Within r2SCAN meta-GGA, La4O4SeS2 (Amm2, #38) is found to have a distance to the next valence band of 0.13 eV.
Na2ReH9 (Pnma) was studied in r2SCAN meta-GGA, where its distance to the next valence band equals 0.00 eV.
CsRbRe2O8 (R-3m, #166) was studied in r2SCAN meta-GGA, where its distance to the next valence band equals 0.00 eV.
calcium magnesium silicide (CaMgSi) (P21/m, #11) was studied in r2SCAN meta-GGA, where its distance to the next valence band equals 0.01 eV.
C10H12N2O5 (P21, #4) was studied in r2SCAN+rVV10, where its distance to the next valence band equals 0.00 eV.
Rb2NaGeBr5 (Cmc21) was studied in r2SCAN+rVV10, where its distance to the next valence band equals 0.30 eV.
Within r2SCAN meta-GGA, B3AsO6 (C2/c) is found to have a distance to the next valence band of 0.19 eV.
Within r2SCAN+rVV10, K3TlBr6 (P21/c, #14) is found to have a distance to the next valence band of 0.00 eV.
Within r2SCAN+rVV10, C3H10N2O5 (Pna21) is found to have a distance to the next valence band of 0.00 eV.
phosphorus triiodide (PI3) (P-31m, #162) was studied in r2SCAN+rVV10, where its distance to the next valence band equals 0.03 eV.
CsKCeS3 (C2/c, #15) was studied in r2SCAN+rVV10, where its distance to the next valence band equals 0.00 eV.
Within r2SCAN meta-GGA, KZnUN3 (P21/m) is found to have a distance to the next valence band of 0.42 eV.
C16H16N2O4S (P21, #4) was studied in r2SCAN+rVV10, where its distance to the next valence band equals 0.00 eV.
Within r2SCAN meta-GGA, Na2PbF4 (Fd-3m, #227) is found to have a distance to the next valence band of 0.00 eV.
Within r2SCAN+rVV10, C16H12BrClO2S (P-1, #2) is found to have a distance to the next valence band of 0.00 eV.
BaCaSiS4 (P21/m) was studied in r2SCAN+rVV10, where its distance to the next valence band equals 0.14 eV.
C19H20Ru (P-1, #2) was studied in r2SCAN+rVV10, where its distance to the next valence band equals 0.00 eV.
Within r2SCAN+rVV10, Ba2Ge2Te5 (Pna21, #33) is found to have a distance to the next valence band of 0.00 eV.
Within r2SCAN meta-GGA, LiZrPtTl (F-43m, #216) is found to have a distance to the next valence band of 0.00 eV.
Within r2SCAN+rVV10, RbSrCl3 (Pm-3m) is found to have a distance to the next valence band of 0.00 eV.
Within r2SCAN+rVV10, K2BaSnTe4 (I-42m) is found to have a distance to the next valence band of 0.17 eV.
Ag2Cd(CO3)2 (R-3, #148) was studied in r2SCAN meta-GGA, where its distance to the next valence band equals 0.08 eV.
Within r2SCAN meta-GGA, CsRhPbH6 (P3m1, #156) is found to have a distance to the next valence band of 0.88 eV.
CeVO4F (C2/m, #12) was studied in r2SCAN meta-GGA, where its distance to the next valence band equals 0.22 eV.
Within r2SCAN meta-GGA, Rb4TlY3O8 (R-3m, #166) is found to have a distance to the next valence band of 0.19 eV.
titanium pyroarsenate (TiAs2O7) (P21/c, #14) was studied in r2SCAN meta-GGA, where its distance to the next valence band equals 0.00 eV.
NiIn10S10 (Pbam, #55) was studied in r2SCAN meta-GGA, where its distance to the next valence band equals 0.13 eV.
dry ice (carbon dioxide) was studied in r2SCAN+rVV10, where its distance to the next valence band equals 0.00 eV.
Within r2SCAN meta-GGA, SrMg2N2 (P-3m1, #164) is found to have a distance to the next valence band of 0.00 eV.
Within r2SCAN+rVV10, CsTl2IF2 (P21/m, #11) is found to have a distance to the next valence band of 0.11 eV.
Within r2SCAN+rVV10, Cd2TeS (P-4m2, #115) is found to have a distance to the next valence band of 0.00 eV.
Within r2SCAN+rVV10, Rb2MgBr4 (I4/mmm, #139) is found to have a distance to the next valence band of 0.01 eV.